First-principles data

HfPdCuSi2 (I-4m2, no. 119) | HSE12s+SOC | average volume per atom: 14.8 Å³/atom
CsFe(SeO3)(SeO4) (R32, no. 155) | r2SCAN+U | average volume per atom: 17.2 Å³/atom